DFT results

Compound	Symmetry	System	Theory	Seebeck coefficient α for a doping density of 1e+18/cm³ at 900 K [uV/K]	Seebeck coefficient α for a doping density of 1e+19/cm³ at 900 K [uV/K]	Seebeck coefficient α for a doping density of 1e+20/cm³ at 900 K [uV/K]	Seebeck coefficient α for a doping density of 1e+21/cm³ at 900 K [uV/K]
RbCdAuS2	Pcca	holes	r²SCAN + SOC	670	473	281	127